Task: estimate the r2SCAN+rVV10, harmonic result for NiAs-type ScTe [P63/mmc].
Answer: upper limit of the r2SCAN phonon spectrum 223 cm^-1, vibrational contribution to the entropy at 298 K using the r²SCAN functional 73.0 J/(mol K), largest imaginary phonon frequency (r2SCAN, given as negative, 0 if none) 0 cm^-1, square root of the one-axis MSD of tellurium atoms at 0 K calculated with the r²SCAN functional 0.0368 Å, centroid of the Te-projected phonon DOS calculated with r2SCAN 116 cm^-1 and mean force constant of Te (r2SCAN) 117 N/m

Task: estimate the r2SCAN+rVV10 result for Pa2CI2 [P-3m1].
Answer: E_above_hull 39 meV atom⁻¹, cohesion energy 5.69 eV/atom, electronic density of states at the Fermi level N(EF) 0.69 per eV per atom, Sommerfeld constant without mass enhancement 8.15 mJ/(mol K²), crystallographic density Dx 9.25 g/cm³ and formation enthalpy with spin-orbit coupling -0.840 eV/atom

Task: estimate the r²SCAN result for YScNiCu [Amm2].
Answer: E_above_hull 56 meV atom⁻¹, cohesion energy 4.47 eV/atom, electronic density of states at the Fermi level N(EF) 0.63 per eV per atom, Sommerfeld constant without mass enhancement 5.96 mJ/(mol K²) and crystallographic density Dx 5.64 g/cm³

Q: What does r²SCAN give for Rb2PdF6 [Fm-3m]?
A: The lattice vibrational entropy at 50 K is 45.9 J/(mol K), the lattice vibrational entropy at 100 K is 111.6 J/(mol K), the lattice vibrational entropy at 200 K is 211.5 J/(mol K), the lattice vibrational entropy at 298 K is 283.5 J/(mol K), the lattice vibrational entropy at 600 K is 427.5 J/(mol K) and the lattice vibrational entropy at 1000 K is 538.2 J/(mol K).

Task: estimate the r²SCAN result for Ho2Pt [Pnma] (remark: 4f levels left out).
Answer: E_above_hull 0.0 meV atom⁻¹, electronic density of states at the Fermi level N(EF) 0.86 per eV per atom, Sommerfeld constant without mass enhancement 6.12 mJ/(mol K²), crystallographic density Dx 11.97 g/cm³ and formation enthalpy with spin-orbit coupling -1.063 eV/atom

Task: estimate the r2SCAN+U result for YAg2CuF8 [P-1].
Answer: E_above_hull 61 meV atom⁻¹, electronic density of states at the Fermi level N(EF) 0.32 per eV per atom, Sommerfeld constant without mass enhancement 9.1 mJ/(mol K²) and crystallographic density Dx 5.32 g/cm³

Task: estimate the r²SCAN result for CuSbTe [P2_13].
Answer: E_above_hull 110 meV atom⁻¹, cohesion energy 2.87 eV/atom, electronic density of states at the Fermi level N(EF) 0.51 per eV per atom, Sommerfeld constant without mass enhancement 3.63 mJ/(mol K²), crystallographic density Dx 7.40 g/cm³ and formation enthalpy with spin-orbit coupling 0.032 eV/atom

Q: What does r2SCAN+rVV10 give for BaSr2Sb2 [P-3m1]?
A: The CV at 50 K is 73.0 J/(mol K), the CV at 100 K is 106.5 J/(mol K), the CV at 200 K is 119.5 J/(mol K), the CV at 298 K is 122.5 J/(mol K), the CV at 600 K is 124.0 J/(mol K) and the CV at 1000 K is 124.5 J/(mol K).

Task: estimate the r²SCAN result for Y3PtGe3 [C2/m].
Answer: E_above_hull 13 meV atom⁻¹, cohesion energy 5.32 eV/atom, electronic density of states at the Fermi level N(EF) 0.49 per eV per atom, Sommerfeld constant without mass enhancement 7.98 mJ/(mol K²), crystallographic density Dx 7.54 g/cm³ and formation enthalpy with spin-orbit coupling -1.072 eV/atom

Task: estimate the PBEsol+DMFT result for a (100) slab of Ta2WB2 (about 12 Å thick (on the ordered crystal's own axes), with Nb for the outermost Ta).
Answer: Sommerfeld coefficient γ 6.065 mJ/(mol K²)

Task: estimate the PBEsol+DMFT result for NbRh [Pmma].
Answer: Sommerfeld coefficient γ 5.438 mJ/(mol K²)

Task: estimate the r²SCAN result for La5Ni2Al3 [Cmcm].
Answer: E_above_hull 3 meV atom⁻¹, cohesion energy 4.39 eV/atom, electronic density of states at the Fermi level N(EF) 0.84 per eV per atom, Sommerfeld constant without mass enhancement 19.9 mJ/(mol K²) and crystallographic density Dx 5.78 g/cm³